[r2SCAN] MnNiGe (F-43m), (331) surface: surface energy = 1.52 J/m^2